According to LDA, hexagonal InCu (P6₃/mmc) has a unit cell volume (Z = 2) of 71.39 Å³ and a volume per atom of 17.85 Å³.
According to PBEsol, orthorhombic In₂Te (Cmcm) has a unit-cell volume (Z = 4) of 353.2 Å³.
At the r2SCAN level, trigonal CsKTeSe (P3m1) shows a unit cell volume of 179.4 Å³ and a number of formula units Z of 1.
At the PBEsol level, tetragonal In₂AlPAs₂ (I4̄m2) shows a cell volume (Z = 2) of 304.6 Å³.
At the PET-MAD-S 1.6+D3(BJ) (machine-learned potential) level, tetragonal Hg₄SeSPo₂ (I4̄) shows a cell volume of 515.4 Å³ and a number of formula units Z of 2.
According to r²SCAN+rVV10, ScBr2 (P-3m1) has a unit-cell volume (3 atoms) of 78.30 Å³.
At the MACE-MPA-0 (machine-learned potential) level, cubic Sr₂HfGeO₆ (Fm3̄m) shows a unit cell volume (Z = 4) of 504.4 Å³.
According to PET-OMat-S+D3(BJ) (machine-learned potential), tetragonal Li₂MgGeSe₄ (I4̄) has a unit cell volume of 377.9 Å³, a number of formula units Z of 2 and a volume per atom of 23.62 Å³.